When double perovskite Ca2NiOsO6 is calculated with r2SCAN+U, the quadrupole coupling size (Ni) is 4.95 MHz and the highest NQR line (Ni) is 2.64 MHz.
When VSb3(PO4)6 in R3 is calculated with r2SCAN+U, the energy above hull is 0.0 meV/atom, the density is 3.68 g/cm³ and the formation energy with spin-orbit coupling is -2.219 eV/atom.
When KLi2CeBr6 in R3 is calculated with r2SCAN+U, the formation energy is -1.97 eV/atom.
When double perovskite La2MnTiO6 is calculated with r2SCAN+U, the volume is 12.8 Å³/atom.
When the point defect N_O in BaAg2MgV2O8 in P-3 (6g site at (0.09, 0.33, 0.68)) is calculated with r2SCAN with HSE06 band edges, the transition level above valence band (0/-1) is 1.66 eV and the transition level below conduction band (0/-1) is 2.76 eV.
We ran Stillinger-Weber (force field) on ordered ZnTe0.5S0.5 in P-4m2 and found that its volume is 24.2 Å³/atom.
When Ca4YTe5 in I4/mmm is calculated with r2SCAN+rVV10, the formation energy is -1.84 eV/atom.
We ran r2SCAN+rVV10 on TlBiGeS4 in P21/c and found that its field gradient Vzz (Ge) is 2.91 ×10²¹ V/m², its field gradient's asymmetry (Ge) is 0.71, its quadrupole coupling size (Ge) is 13.8 MHz and its highest NQR line (Ge) is 2.20 MHz.
When TiTa2Se4S2 in P3m1 is calculated with DFT-HSE06, the sizes of the largest moments within atomic spheres (Ta) is 0.46 μB.
When MgY2Ag in P4/mmm is calculated with DFT-PBEsol, the volume is 24.5 Å³/atom.
When the 119Sn Mössbauer spectrum of Ta5GaSn2 in I4/mcm is calculated with DFT-r2SCAN, the isomer shift against CaSnO3 or SnO2 (Sn) is 1.44 mm/s, the quadrupole splitting (Sn) is -1.02 mm/s, the field gradient Vzz (Sn) is 12.3 ×10²¹ V/m² and the field gradient's asymmetry (Sn) is 0.10.
When interstitial H in BaTaF7 in Pa-3 (in the growth that favours it most) is calculated with r2SCAN with HSE06 band edges, the formation energy with Fermi level in mid gap is 0.28 eV.
When Ca2Ag2Ge in C2/c is calculated with DFT-r2SCAN, the interband ε2 (0.5 eV) is 28, the interband ε2 (0.75 eV) is 29, the interband ε2 (1 eV) is 34, the interband ε2 (1.25 eV) is 36, the interband ε2 (1.5 eV) is 32 and the interband ε2 (2 eV) is 21.
We ran DFT-r2SCAN on La5Cu5O13 in P4/m and found that its bulk over shear modulus is 2.30, its longitudinal sound speed is 5.92 km/s, its transverse sound speed is 3.11 km/s, its mean sound speed is 3.47 km/s, its Debye temperature is 450 K and its minimum lattice thermal conductivity is 1.3 W/(m K).
We ran r2SCAN+rVV10 on NaH2ICl8 in C2/m and found that its volume is 24.5 Å³/atom.
We ran r2SCAN shifted to the HSE06 gap on LiAcMgSe3 in P21/m and found that its refractive index at long wavelengths is 2.43, its electronic permittivity is 5.91, its refractive index at 589 nm is 2.58, its birefringence at long wavelengths is 0.078, its birefringence at 589 nm is 0.086 and its onset of direct absorption at 1 per μm is 3.05 eV.